Compound & Space group & Method & Result \\
\hline
orthorhombic In₂Y₃Sr & Pmc2₁ & r2SCAN & field gradient Vzz (Sr) 2.35 ×10²¹ V/m²; field gradient's asymmetry (Sr) 0.19; quadrupole coupling size (Sr) 17.3 MHz; highest NQR line (Sr) 2.88 MHz \\
monoclinic VYO₃ & C2/c & r2SCAN+U & field gradient Vzz (Y) 8.46 ×10²¹ V/m²; field gradient's asymmetry (Y) 0.84 \\